First-principles data

Mg4O9Sb2 (P-3c1), 300 K by DFT (r2SCAN) → phonon frequency below which 50% of the heat is carried 79 1/cm, phonon frequency below which 90% of the heat is carried 145 1/cm
CuNiF4 (P21/c), at 300 K by r2SCAN+U → phonon frequency below which 50% of the heat is carried 77 1/cm, phonon frequency below which 90% of the heat is carried 196 1/cm
HO3PSn (Cc), 300 K by r2SCAN+rVV10 → phonon frequency below which 50% of the heat is carried 37 1/cm, phonon frequency below which 90% of the heat is carried 86 1/cm
CoHfLa2O6 (P21/c), 300 K by r2SCAN+U → phonon frequency below which 50% of the heat is carried 47 1/cm, phonon frequency below which 90% of the heat is carried 154 1/cm
KNdTe4 (P4/nbm), at 300 K by r2SCAN+rVV10 → phonon frequency below which 50% of the heat is carried 34 1/cm, phonon frequency below which 90% of the heat is carried 79 1/cm
BiFO2Zn (P4mm), 300 K by r2SCAN+rVV10 → phonon frequency below which 50% of the heat is carried 46 1/cm, phonon frequency below which 90% of the heat is carried 374 1/cm
BiInS2Se (P21/m), 300 K by r2SCAN+rVV10 → phonon frequency below which 50% of the heat is carried 26 1/cm, phonon frequency below which 90% of the heat is carried 97 1/cm
alpha-Fe2O4Si, 600 K by r2SCAN+U → phonon frequency below which 50% of the heat is carried 75 1/cm, phonon frequency below which 90% of the heat is carried 277 1/cm